First-principles data

WMoSe2Te2 (Cm), sheet, 3 layers by r2SCAN+D3(BJ) → energy of cleavage 0.45 J/m2
NiBi₂F₈ (C2/m), isolated sheet, thickness of 2 layers by r2SCAN+rVV10 (remark: not the ground state) → energy of cleavage 0.38 J/m2
ZrS₃ (P2₁/m), isolated sheet, thickness of 2 layers by rVV10 → energy of cleavage 0.40 J/m2
WMoS2Te2 (Pm), sheet, 1 layer by PET-OMat-S+D3(BJ) (machine-learned potential) → energy of cleavage 0.62 J/m2
AlPSe3 (R3), sheet, 1 layer by r2SCAN+D3(BJ) → energy of cleavage 0.32 J/m2
As₂S₂Se (P2₁/c), isolated sheet, thickness of 2 layers by MACE-MPA-0+D3(BJ) (machine-learned potential) → energy of cleavage 0.43 J/m2
CaBiBS₄ (C2/m), isolated sheet, thickness of 2 layers by PET-OMat-S+D3(BJ) (machine-learned potential) → energy of cleavage 0.46 J/m2
In₅GaSe₃S₃ (Cm), isolated sheet, 1-layer by r2SCAN+D3(BJ) → energy of cleavage 0.26 J/m2
HfBiTe (R-3m), isolated sheet, 1-layer by rev-vdW-DF2 → energy of cleavage 0.42 J/m2
In7GaSe8 (R3m), sheet, 1 layer by r2SCAN+D3(BJ) → energy of cleavage 0.27 J/m2
TiSnPtS₆ (Cm), isolated sheet, 1-layer by rVV10 → energy of cleavage 0.40 J/m2
ZnPSeS2 (C2/m), sheet, 1 layer by r2SCAN+D3(BJ) → energy of cleavage 0.29 J/m2
Ni₂SnTe₂ (P6₃/mmc), isolated sheet, thickness of 2 layers by LDA → energy of cleavage 0.65 J/m2
HfTa₂SnSe₈ (P2/m), isolated sheet, thickness of 2 layers by rVV10 → energy of cleavage 0.42 J/m2
PtSSe (Cm), isolated sheet, thickness of 2 layers by rVV10 → energy of cleavage 0.52 J/m2
Bi₂S₂Te (R3m), isolated sheet, 1-layer by PET-OMAD-S+D3(BJ) (machine-learned potential) → energy of cleavage 0.66 J/m2